DFT results

We ran HSE06 hybrid DFT on W₇PoO₂₄ [P1] and found that its cell volume V (32 atoms) is 436.5 Å³ and its volume per atom is 13.64 Å³.

When PbV₂O₆ [C2/m] is calculated with r2SCAN+rVV10, the unit cell volume is 493.2 Å³ and the number of formula units Z is 4.

When GeSiO₄ [P321] is calculated with DFT (PBEsol), the unit cell volume is 202.6 Å³ and the number of formula units Z is 2.

When MnFeGe [P6₃/mmc] is calculated with r2SCAN meta-GGA (remark: doubtful), the volume of the unit cell (Z = 2) is 80.04 Å³ and the volume per atom is 13.34 Å³.